Formula	Symmetry	Case	Method	Remark	Result
RbNTeO3F4	P-1	(010) surface, ending in F over F and O, from the bulk band edges	hybrid DFT (HSE06)	-	surface ionization potential 8.50 eV
Li4NpO5	I4/m, no. 87	(001) surface, Li4NpO5 termination above Li4NpO5, from the bulk band edges	hybrid DFT (HSE06)	-	surface ionization potential 5.93 eV
chalcopyrite-type BeSiP2	-	(110) surface, BeSiP2 termination above BeSiP2, from the bulk band edges	DFT (r2SCAN)	-	surface ionization potential 5.76 eV
BaSn2S5	Pccn, no. 56	(010) surface, half a layer of BaS termination above S, from the bulk band edges	hybrid DFT (HSE06)	-	surface ionization potential 5.82 eV
Mg3P2	P-3m1, no. 164	(01-11) surface	DFT (r2SCAN)	-	surface ionization potential 3.97 eV
SnZnSeTe	-	nanosheet	DFT (PBEsol)	doubtful	ionization potential 6.05 eV
HfZrS6	Pm	(001) surface, ending in 2 S over Hf, from the bulk band edges	r²SCAN+rVV10	-	surface ionization potential 6.40 eV
olivine-type Ca2GeS4	-	(121) surface	DFT (r2SCAN)	-	surface ionization potential 5.61 eV
In3SbS6	P2_1/m, no. 11	(010) surface, 5.8 Å thick film	DFT (r2SCAN)	-	surface ionization potential 5.85 eV
Sr2MgWO6	Fm-3m, no. 225	(111) surface, half a layer of Mg termination above SrO3, from the bulk band edges	hybrid DFT (HSE06)	-	surface ionization potential 4.98 eV
CdZn3Se4	Amm2, no. 38	(001) surface, half a layer of CdZn termination above Se, from the bulk band edges	hybrid DFT (HSE06)	-	surface ionization potential 5.68 eV
SrS3	P-42_1m, no. 113	(100) surface, 13.3 Å thick film	mBEEF	-	surface ionization potential 5.71 eV
Na2SrO2	P-3m1, no. 164	(11-20) surface, 5.6 Å thick film	DFT-LDA	-	surface ionization potential 3.34 eV
rock-salt SrS	Fm-3m, no. 225	(110) surface, 10.6 Å thick film	vdW-DF	-	surface ionization potential 3.63 eV
MnV4Se8	F-43m	(110) surface, ending in Se (out of VSe) over half a plane of Se, V (out of VSe) and MnV2Se4, from the bulk band edges	DFT (r2SCAN)	-	surface ionization potential 5.38 eV
PbCd3S4	Cm, no. 8	(010) surface, 10.5 Å thick film	hybrid DFT (HSE06)	-	surface ionization potential 5.72 eV
Ca2FeN2	C2/m, no. 12	(20-1) surface, Ca termination above CaN2, from the bulk band edges	hybrid DFT (HSE06)	-	surface ionization potential 2.66 eV
InI	Cmcm, no. 63	(010) surface	r²SCAN+rVV10	-	surface ionization potential 4.66 eV
Ti2Pt2GaBi	I-42d, no. 122	(112) surface, GaBi termination above Pt, from the bulk band edges	DFT (r2SCAN)	-	surface ionization potential 4.91 eV
RbCoBiCl6	P312, no. 149	(11-20) surface, 6.7 Å thick film	hybrid DFT (HSE06)	-	surface ionization potential 7.66 eV
Na2Pd(NO3)4	P2_1/c, no. 14	(001) surface, half a layer of O termination above O, N, O, half a layer of O and Na, from the bulk band edges	hybrid DFT (HSE06)	-	surface ionization potential 8.57 eV
MgHgTe2	R3m, no. 160	(01-18) surface, MgHgTe2 termination above MgHgTe2, from the bulk band edges	hybrid DFT (HSE06)	-	surface ionization potential 5.72 eV
LiNdTi2O6	Pmc2_1, no. 26	(100) surface, half a layer of LiO termination above O, from the bulk band edges	DFT (r2SCAN)	4f levels left out	surface ionization potential 7.55 eV
YAsTe	Pnma, no. 62	(001) surface, Y termination above Te, from the bulk band edges	r²SCAN+rVV10	-	surface ionization potential 4.41 eV